{"formula": "manganese dioxide", "sg": "R-3m, no. 166", "xc": "r2SCAN+U+rVV10", "valence-band effective DOS at 300 K [cm^-3]": 4.8e+20, "energy separation to the next valence band of the same spin [eV]": 0.44, "depth of the opposite-spin valence-band top below the VBM [eV]": 0.16}